First-principles data

Q: What does HSE06 give for Mn₃Cr₂Sb(PO₄)₆ in #1?
A: The size of the largest magnetic moment inside any manganese atomic sphere is 4.16 Bohr magnetons and the size of the largest magnetic moment inside any chromium atomic sphere is 2.52 Bohr magnetons.

Q: What does r2SCAN give for RhZn2In in I-4m2?
A: The compression modulus is 134 GPa.

Q: What does r2SCAN+U+rVV10 shifted to the HSE06 gap give for CdInVCl6 in C2?
A: The calculated offset of the absorption onset above the band gap is 0.18 eV, the lowest photon energy with direct absorption coefficient α_dir ≥ 10 μm⁻¹ is 1.84 eV, the direct-transition absorption coefficient α(589 nm) is 11 per μm and the ideal PCE at 0.5 μm absorber thickness (direct transitions only) is 21.5 %.

Task: estimate the PBEsol+SOC result for C40 tantalum disilicide in #181.
Answer: energy below which phonons contribute half of the electrical resistivity at 77 K 16 meV

Q: What does PBEsol+DMFT give for SrPdF₅ in #15?
A: The largest lasting magnetic moment of any d shell in the paramagnetic regime is 0.880 Bohr magnetons and the maximum instantaneous local moment of a d shell is 1.155 Bohr magnetons.

Q: What does HSE06+SOC give for free carriers (electrons) in Be₂PN₃ in #36?
A: The 600 K Seebeck coefficient when doped to 1e+18 carriers per cubic centimeter is -520 μV K⁻¹, the 600 K Seebeck coefficient when doped to 1e+19 carriers per cubic centimeter is -324 μV K⁻¹, the 600 K Seebeck coefficient when doped to 1e+20 carriers per cubic centimeter is -160 μV K⁻¹ and the 600 K Seebeck coefficient when doped to 1e+21 carriers per cubic centimeter is -102 μV K⁻¹.

Task: estimate the r2SCAN+rVV10 result for nickel diselenide (NiSe₂) in #164.
Answer: mean Bader atomic volume of nickel 10.4 Å^3 and mean Bader atomic volume of selenium 21.8 Å^3

Task: estimate the r2SCAN result for an isolated Cr impurity in TaMoN in #129 (remark: it replaces Ta).
Answer: dissolution enthalpy under solute-saturated conditions 0.36 eV, misfit volume ΔV -2.5 Å³ per solute atom and impurity moment μ_imp 2.2 Bohr magnetons